Calculations on C10H7N3O5Zn (space group #9) with r²SCAN+rVV10 yield a C11 of 99.7 GPa, a C12 of 23.9 GPa, a C13 of 51.9 GPa, a C22 of 20.6 GPa, a C23 of 19.9 GPa and a C33 of 99.5 GPa.

With DFT (r2SCAN), we obtain for a-SiO2/largely crystalline HfO2 with a layer of (Be,Ce)Ox, Be:Ce = 75:25 (remark: a learned potential made the glass) a shift in threshold voltage of -0.100 V, an added stack thickness Δt of 1.576 Å and an excess energy per cation over the crystalline oxide of 0.473 eV.

Calculations on Rb3PrPm2S6 (space group #12) with r²SCAN+rVV10 shifted to the HSE06 gap yield a refractive index extrapolated to infinite wavelength of 2.16, an ε∞ of 4.66, a refractive index n (λ = 589 nm) of 2.27, a Δn (long-wavelength limit) of 0.105, an optical anisotropy Δn (589 nm) of 0.133 and an Abbe coefficient of 14.

Calculations on Si_Ga in orthorhombic perovskite LaGaO3 with r²SCAN with HSE06 band edges (remark: further charges may be stable) yield a (0/+1) defect level above the top of the valence band of 5.41 eV and a (0/+1) defect level below the bottom of the conduction band of 0.01 eV.

With r²SCAN+U, we obtain for BaNdFe2O5 (space group #51) (remark: 4f levels left out) an E_hull of 2 meV per atom, a D_calc of 6.43 g/cc and a net non-4f magnetic moment of 0.00 μB per formula unit.

Calculations on Sc4FeCo3 (space group #139) with DFT (r2SCAN) yield a magnetic moment per atom of 0.13 μ_B/atom.

Calculations on Ca2Os3O8 (space group #8) with r²SCANh yield a site magnetic moment (max.) of 0.56 Bohr magnetons and a saturation magnetization of 0.00 T.

With hybrid DFT (HSE06), we obtain for As_Si in non-crystalline Si36.36N18.18O45.45 (at.%) (remark: this method missed its lab check in oxides; a learned potential made the glass; HSE06 spreads holes too much in silica; only 3 of 6 sites gave a value) a site-to-site standard deviation of the vertical transition level (-1 → 0) relative to the valence band maximum of 0.41 eV.

With DFT (r2SCAN), we obtain for ordered Sr0.25Ca0.75Pd2 (space group #160) a Bader partial charge averaged over Sr sites of 1.32 e, a Bader partial charge averaged over Ca sites of 1.38 e and a Bader partial charge averaged over Pd sites of -0.68 e.

With DFT (r2SCAN), we obtain for Lu(OH)Se (space group P21/m) a C11 of 157 GPa, a C12 of 44.6 GPa, a C13 of 49.8 GPa, a C22 of 125 GPa, a C23 of 38.4 GPa and a C33 of 111 GPa.

Calculations on GaAl2N3 (space group #71) (at a pressure of 2 GPa) with DFT (r2SCAN) (remark: without LO-TO splitting) yield a top zone-centre optical mode of 681 1/cm.

Calculations on Sr3Rh4Bi4 (space group I-43m) with r²SCAN+rVV10 yield a Bader partial charge averaged over Sr sites of 1.37 e, a Bader partial charge averaged over Rh sites of -0.66 e and a Bader partial charge averaged over Bi sites of -0.36 e.